With r2SCAN meta-GGA, we obtain for Rh12ZnB6 (space group Im-3) a stiffness coefficient c11 of 334 GPa, a stiffness coefficient c12 of 183 GPa and a stiffness coefficient c44 of 70.0 GPa. Calculations on electron carriers in ZrSnS3 (space group Pnma) with HSE06 + spin-orbit coupling yield a Seebeck coefficient at 600 K and a carrier concentration of 1e+18 cm⁻³ of -657 μV/K, a Seebeck coefficient at 600 K and a carrier concentration of 1e+19 cm⁻³ of -459 μV/K, a Seebeck coefficient at 600 K and a carrier concentration of 1e+20 cm⁻³ of -262 μV/K and a Seebeck coefficient at 600 K and a carrier concentration of 1e+21 cm⁻³ of -83 μV/K. With r2SCAN meta-GGA, we obtain for wurtzite BeO a valence-band hole effective mass within the ab plane of 2.7 m_0 and a hole effective mass along c of 1.1 m_0. Calculations on YS2 (space group P21/c) with r2SCAN meta-GGA yield a CBM effective mass of 0.40 m_0. With CHGNet 0.3.0 (machine-learned potential), we obtain for Ag3AlGa2O6 (space group C2/m) (+2% [001] uniaxial strain, lateral dimensions fixed) a strain energy per atom of 4.628 meV atom⁻¹ and a uniaxial stress (tension positive) of 5.705 GPa. Calculations on B1 ScS with r2SCAN meta-GGA yield a mean atoms-in-molecules (AIM) basin volume for Sc of 10.7 Å3 and a mean atoms-in-molecules (AIM) basin volume for S of 24.6 Å3. Calculations on FrSb2 (space group C2/m) with r²SCAN+rVV10 yield a hull distance of 0.0 meV atom⁻¹, a crystal density of 5.81 g/cm³ and an energy of formation including the spin-orbit interaction of -0.415 eV/atom. With HSE06 hybrid DFT, we obtain for InSnO2 (space group R-3m) a computed band gap Eg of 0.00 eV. With r²SCAN+rVV10, we obtain for Sr2LaIn2Sb4 (space group C2/m) a ⟨q_Bader⟩(Sr) of 1.43 e, a ⟨q_Bader⟩(La) of 1.51 e, a ⟨q_Bader⟩(In) of 0.26 e and a ⟨q_Bader⟩(Sb) of -1.22 e. Calculations on Cs4Y3NpTe8 (space group R-3m) with r²SCAN+rVV10 shifted to the HSE06 gap yield a zero-frequency electronic refractive index of 2.44, an ε_inf of 5.94, a refractive index at a wavelength of 589 nm of 2.74, an optical anisotropy Δn in the long-wavelength limit of 0.159, an optical birefringence at 589 nm of 0.328 and a photon energy at which the direct absorption coefficient reaches 1 μm⁻¹ of 1.89 eV. With r2SCAN meta-GGA, we obtain for Y2Zn3In3 (space group Pmmm) (remark: metallic, and in good metals electrons carry most of the heat) a K/μ of 1.55, a compressional wave velocity of 4.28 km/s, a transverse wave speed cT of 2.52 km/s, a vm of 2.79 km/s, a Debye characteristic temperature of 299 K and a minimum lattice thermal conductivity of 0.67 W m-1 K-1. Calculations on CoNiSi (space group Pnma) with r2SCAN meta-GGA yield an average Co vibrational frequency ωav of 212 cm⁻¹, an average Ni vibrational frequency ωav of 215 cm⁻¹ and an average Si vibrational frequency ωav of 321 cm⁻¹. With MACE-MPA-0 (machine-learned potential), we obtain for Ca8N2Bi2TeSe (space group Amm2) a wavenumber of the lowest-lying optical phonon at the Brillouin zone centre (negative if imaginary) of 58.35 cm⁻¹. With r2SCAN meta-GGA, we obtain for NbAuGaAl (space group Pmmm) an absolute value of eQV_zz/h at the gallium nucleus of 39.7 MHz, a highest ν_NQR(Ga) of 19.9 MHz, a Vzz at the Al nucleus of 2.84 ×10²¹ V/m², an asymmetry parameter of the electric field gradient at Al of 0.27, an absolute value of eQV_zz/h at the aluminum nucleus of 10.1 MHz and a highest ν_NQR(Al) of 2.97 MHz. With r2SCAN meta-GGA, we obtain for BaPd2SnS4 (space group C2) a CBM effective mass of 0.71 m_0. Calculations on TaV3In2C2 (space group P3m1) with r2SCAN meta-GGA yield a phonon resistivity ρph perpendicular to c at T = 300 K of 32.53 μΩ-cm, a phonon resistivity ρph parallel to c at T = 300 K of 67.28 μΩ-cm, a λep of 0.593 and an average distance an electron travels between collisions at 300 K of 4.160 nm. Calculations on ZnTiNb2O8 (space group P2) with r2SCAN meta-GGA yield a maximum phonon frequency of 861 cm⁻¹, a highest LO phonon frequency at Γ of 851 cm⁻¹, an arithmetic mean of the phonon frequencies of 370 cm⁻¹, a Debye temperature from the mean phonon frequency of 710 K, a maximum phonon gap of 0 cm⁻¹ and a ZPE of 68.8 meV atom⁻¹. Calculations on crystalline HfRe on amorphous ZrO2 with 7 O/nm² between them with r2SCAN meta-GGA (remark: a learned potential made the glass; this method failed its lab check) yield an effective work function of the metal on the dielectric of 3.635 eV. With r²SCAN with HSE06 band edges, we obtain for a Sr-on-Ag substitution in AgCu3O2 (space group R-3m) (under the most favorable growth conditions for the defect) (remark: further charges may be stable) a defect formation energy at mid-gap of 1.47 eV. Calculations on USTe (space group P4/nmm) with r²SCAN-L (remark: doubtful: it includes the strain energy of another functional's geometry) yield an enthalpy of formation of -1.42 eV/atom. Calculations on La4FeGa3O12 (space group P-1) (300 K) with r²SCAN+U yield a phonon frequency below which 50% of the heat is carried of 55 cm⁻¹ and a phonon frequency below which 90% of the heat is carried of 258 cm⁻¹. Calculations on hexagonal Ho2O3 with PBEsol+SOC (remark: not the ground state) yield a largest atomic spin magnetic moment of 3.723 μ_B and a largest orbital moment magnitude on any atom of 3.293 μ_B. Calculations on BaAgAu10 (space group Pmmm) with r2SCAN meta-GGA yield a L* value of 79, an a* of -1, a color parameter b* of 7 and a chroma C* of 7. With r2SCAN meta-GGA, we obtain for BaRhIrCu (space group R3m) a Vzz at the Cu nucleus of 5.21 ×10²¹ V/m², an asymmetry parameter of the electric field gradient at Cu of 0.00, an absolute value of eQV_zz/h at the copper nucleus of 27.7 MHz and a highest ν_NQR(Cu) of 13.9 MHz. With r²SCAN + spin-orbit coupling, we obtain for Mo6Co6C (space group Fd-3m) a magnetization due to electron spin of 0.69 T. Calculations on Rb2BaZn3F12 (space group R-3m) with r2SCAN meta-GGA yield a transport spin polarization Pt of -100 %. With DFT (PBEsol), we obtain for VPtO4 (space group I4_1md) (remark: not the ground state) a wavenumber of the lowest-lying optical phonon at the Brillouin zone centre (negative if imaginary) of 136.3 cm⁻¹. Calculations on NiSbTe (space group P213) with SevenNet-0 (machine-learned potential) yield a volume of 21.5 A^3/atom. With r²SCAN+D3(BJ), we obtain for Ga substituting for Si in SrZnSi (space group P63/mmc) (1 in 8) a substitutional energy of 0.43 eV. Calculations on glassy Zn-Sn-Ga-O (cation ratio Zn:Sn:Ga = 53:38:9) with r²SCAN+rVV10 (remark: a learned potential made the glass) yield a specific heat capacity in the harmonic approximation at 500 K of 0.502 J g⁻¹ K⁻¹ and a specific heat capacity in the harmonic approximation at 600 K of 0.517 J g⁻¹ K⁻¹. Calculations on AlGe (space group Imm2) with r2SCAN meta-GGA yield a L* value of 73, an a* of 7, a color parameter b* of 0.00 and a chroma C* of 7. With r2SCAN meta-GGA, we obtain for TiCoC (space group P-62m) a d(log moment)/d(log volume) of 1.52 and a bulk modulus of elasticity of 274 GPa.